According to r2SCAN+rVV10 and r2SCAN, Ba2GeTe4 (space group Ama2) has a highest longitudinal piezoelectric constant e of 0.53 C/m2, a maximum longitudinal piezoelectric strain coefficient of 22.1 pC/N, a largest shear piezoelectric strain coefficient of 42.5 pC/N, an unsigned hydrostatic piezo coefficient dh of 4.3 pC/N, a max. longitudinal piezo voltage constant g of 171 mV m/N and a maximum thickness-mode electromechanical coupling coefficient k_t² of 5.7 %.
At the DFT-r2SCAN level, ZnAl2Se3S (space group P1) shows a highest longitudinal piezoelectric constant e of 0.14 C/m2, a maximum longitudinal piezoelectric strain coefficient of 1.7 pC/N, a largest shear piezoelectric strain coefficient of 2.9 pC/N, an unsigned hydrostatic piezo coefficient dh of 0.2 pC/N, a max. longitudinal piezo voltage constant g of 23.4 mV m/N and a maximum thickness-mode electromechanical coupling coefficient k_t² of 0.3 %.
According to r2SCAN+rVV10 and r2SCAN, KSe3 (space group C2) has a highest longitudinal piezoelectric constant e of 0.33 C/m2, a largest effective e31 of a substrate-clamped film of 0.33 C/m2 and a maximum thin-film energy harvesting figure of merit of 1.0 GPa.
At the r2SCAN+U and HSE06 level, YBi3Cr4O12 (space group Pm) shows a highest longitudinal piezoelectric constant e of 0.87 C/m2, a maximum longitudinal piezoelectric strain coefficient of 4.1 pC/N, a largest shear piezoelectric strain coefficient of 9.9 pC/N, an unsigned hydrostatic piezo coefficient dh of 1.2 pC/N, a max. longitudinal piezo voltage constant g of 9.6 mV m/N and a maximum thickness-mode electromechanical coupling coefficient k_t² of 0.5 %.